Computed values

With HSE06 hybrid DFT, we obtain for CuAl₃As₂S₂ (space group P-4m2, no. 115) a conventional cell volume of 165.5 Å³, a number of formula units Z of 1 and a volume per atom of 20.69 Å³.

With PET-OMat-S (machine-learned potential), we obtain for FePdNi₂B₂ (space group Fmm2, no. 42) (remark: not the ground state) a conventional cell volume of 233.1 Å³, a number of atoms in the cell of 24 and a volume per atom of 9.714 Å³.

With PET-OMAD-S (machine-learned potential), we obtain for TiMo₂ (space group Fmmm, no. 69) a conventional cell volume (Z = 4) of 184.4 Å³ and a volume per atom of 15.37 Å³.

With BEEF-vdW, we obtain for InSbTe₃ (space group Cm, no. 8) (remark: doubtful: this method may have relaxed the cell to another structure than the given one) a conventional cell volume (Z = 2) of 351.0 Å³.

Calculations on CAsON₂S₂F₅ (space group P2₁/c, no. 14) with r2SCAN meta-GGA yield a conventional cell volume of 713.8 Å³ and a number of atoms in the cell of 48.

Calculations on Mg4HfN4 (space group P-43m) with r2SCAN+rVV10 yield a conventional cell volume (9 atoms) of 115.7 Å³.

Calculations on ScOBr (space group Pmmn) with r2SCAN+D3(BJ) yield a conventional cell volume (Z = 2) of 121.0 Å³.

Calculations on SnSi₇ (space group P-43m, no. 215) with SCAN yield a conventional cell volume of 172.7 Å³ and a number of formula units Z of 1.

Calculations on Mn₃NiN (space group P-4m2, no. 115) with DFT (PBE) yield a conventional cell volume (Z = 1) of 55.96 Å³.

Calculations on PdCuAl2 (space group Fm-3m) with rSCAN yield a conventional cell volume of 218.3 Å³, a number of formula units Z of 4 and a volume per atom of 13.64 Å³.

Calculations on CsCl (space group P6₃/mmc, no. 194) with DFT (PBEsol) yield a conventional cell volume (Z = 2) of 200.9 Å³.

With r2SCAN meta-GGA, we obtain for CaZnSn2 (space group P4/mmm) a conventional cell volume of 212.0 Å³ and a number of atoms in the cell of 8.

Calculations on Cd2Zn3SSe4 (space group Cm) with HSE06 hybrid DFT yield a conventional cell volume (20 atoms) of 492.8 Å³ and a volume per atom of 24.64 Å³.

With r2SCAN meta-GGA, we obtain for PdP₂O₇ (space group P2₁/c, no. 14) a conventional cell volume of 482.4 Å³, a number of atoms in the cell of 40 and a volume per atom of 12.06 Å³.

With rVV10, we obtain for PdPt₃S₈ (space group P-3m1, no. 164) a conventional cell volume (12 atoms) of 227.4 Å³.

Calculations on ordered Hf₁.₅Zr₀.₅C (space group R-3m, no. 166) with r2SCAN meta-GGA yield a conventional cell volume (hexagonal axes, 36 atoms) of 595.8 Å³.